Within a dielectric-dependent hybrid with spin–orbit coupling, β-Ga2O3/β-(Al0.375Ga0.625)2O3, coherently strained to (010)-oriented β-Ga2O3 is found to have an electron barrier from the first layer into the second of 0.748 eV, a computed first layer's gap of 5.041 eV and a computed second layer's gap of 5.781 eV.
GaAsSb (37.5% Sb)/InAlAs (56.25% In), coherently strained to (001)-oriented InP was studied in HSE06 with spin–orbit coupling, where its electron barrier from the first layer into the second equals 0.056 eV, its hole barrier from the first layer into the second equals 0.601 eV, its computed first layer's gap equals 0.637 eV and its computed second layer's gap equals 1.293 eV.
In0.5Ga0.5As0.875P0.125/InAs0.1875P0.8125 on InP(001) was studied in HSE06 with spin–orbit coupling, where its electron barrier from the first layer into the second equals 0.138 eV, its hole barrier from the first layer into the second equals 0.281 eV, its computed first layer's gap equals 0.747 eV and its computed second layer's gap equals 1.166 eV.
Within HSE06 with spin–orbit coupling, InGaAs (81.25% In)/In0.8125Ga0.1875As0.625P0.375, coherently strained to (001)-oriented GaAs0.125Sb0.875 is found to have an electron barrier from the first layer into the second of 0.175 eV, a hole barrier from the first layer into the second of 0.0741 eV, a computed first layer's gap of 0.321 eV and a computed second layer's gap of 0.570 eV.